* Zr5CN4 (C2/m): DFT (PBEsol) cell volume 239.6 Å³, number of formula units Z 2, volume per atom 11.98 Å³
* LiSrAs (P-6m2): SevenNet-l3i5 (machine-learned potential) unit-cell volume 73.39 Å³, number of atoms in the cell 3, volume per atom 24.46 Å³
* LaCuO3 (Pm-3m): DFT (LDA) cell volume V (5 atoms) 55.06 Å³
* Lu6P3TeSe2 (C2/m): DFT (PBEsol) unit cell volume (24 atoms) 520.6 Å³, volume per atom 21.69 Å³
* ZrRhPdCu (No. 47): OFR2 volume of the unit cell (Z = 1) 59.40 Å³, volume per atom 14.85 Å³
* NiPt3S4 (Fmmm): DFT (PBEsol) unit cell volume (32 atoms) 561.6 Å³
* Sr₂CuO₂I (No. 166): DFT (r2SCAN) volume of the unit cell (hexagonal axes, 18 atoms) 433.0 Å³
* Fe3SiO6F (P1): r²SCAN+U unit cell volume (11 atoms) 125.6 Å³
* ZnCd₇S₈ (No. 8): DFT (PBEsol) unit cell volume 769.9 Å³, number of formula units Z 2
* WTe₂MoO₁₂ (No. 123): DFT (PBEsol) unit cell volume (16 atoms) 217.3 Å³
* Ca12Al14O33 (I-4): MS2 unit cell volume 1713 Å³, number of atoms in the cell 118
* Ca₂Mn₂Si₄O₁₁(OH)₄·2H₂O (No. 5): r²SCAN+U unit-cell volume 674.5 Å³, number of atoms in the cell 66, volume per atom 10.22 Å³
* MoOS (No. 216): PET-OMat-S (machine-learned potential) volume of the conventional unit cell 172.6 Å³, number of formula units Z 4
* Cu₅AuAg₂In₆Sn₂ (No. 42): DFT (PBEsol) volume of the unit cell (64 atoms) 1181 Å³
* La2Rh3Cd (R-3m): hybrid DFT (HSE06) volume of the unit cell (hexagonal axes) 364.1 Å³, number of atoms in the cell 18
* Sn₄S₅Se₃ (No. 156): DFT (LDA) unit cell volume (12 atoms) 273.1 Å³